## Hf₃Zr₂TiN₆ in C2/m
DFT-PBEsol results
volume of the conventional unit cell (24 atoms): 269.3 Å³